Ba2IrRhSb2F2 (space group P-4m2, #115) by PET-MAD-S 1.6 (machine-learned potential) -> unit cell volume (Z = 1) 182.2 Å³
CrSb2 (space group Pnnm) by DFT (PBEsol) -> cell volume V 128.2 Å³, number of formula units Z 2
YSc3 intermetallic (space group P6_3/mmc, #194) by PET-OMat-S (machine-learned potential) -> cell volume (Z = 2) 213.1 Å³
GeNH6F (space group R3m, #160) by r2SCAN+D3(BJ) -> volume of the unit cell (hexagonal axes) 273.8 Å³, number of atoms in the cell 27, volume per atom 10.14 Å³
D019 MoIr3 by r2SCAN meta-GGA -> unit cell volume 115.0 Å³, number of formula units Z 2, volume per atom 14.38 Å³
SrZrGeO5 (space group C2/c) by r2SCAN meta-GGA -> unit-cell volume (Z = 4) 452.2 Å³
In2Ga2BAs5 (space group I-4m2) by GAM -> unit cell volume (Z = 2) 490.9 Å³, volume per atom 24.54 Å³
Th2MnAs2O2 (space group P-4m2, #115) by r2SCAN meta-GGA -> unit cell volume 137.6 Å³, number of formula units Z 1, volume per atom 19.66 Å³
neodymium zirconium nitride Nd2Zr3N3 (space group C2/m, #12) by r2SCAN meta-GGA -> cell volume (160 atoms) 2755 Å³
cubic perovskite CaTiO3 by vdW-DF -> unit cell volume (Z = 1) 60.20 Å³, volume per atom 12.04 Å³
ordered Mg0.75Cd0.25Pt (space group P4/mmm, #123) by r2SCAN meta-GGA -> unit cell volume (8 atoms) 127.0 Å³
ordered Cd0.4Zn0.6S (space group R3m, #160) by Stillinger-Weber (force field) -> volume of the conventional unit cell (hexagonal axes) 649.8 Å³, number of atoms in the cell 30, volume per atom 21.66 Å³
magnesium zinc oxide MgZnO2 (space group P3m1, #156) by SevenNet-l3i5 (machine-learned potential) -> unit cell volume 98.56 Å³, number of formula units Z 2, volume per atom 12.32 Å³
ZrTa intermetallic (space group R-3m, #166) by MACE-MPA-0 (machine-learned potential) -> volume of the unit cell (hexagonal axes) 122.7 Å³, number of formula units Z 3, volume per atom 20.45 Å³
RuB (space group Immm) by PET-OMAD-S (machine-learned potential) -> unit-cell volume (Z = 4) 81.00 Å³
TaNi2 intermetallic (space group I4/mmm, #139) by MACE-MPA-0 (machine-learned potential) -> unit-cell volume (Z = 2) 80.31 Å³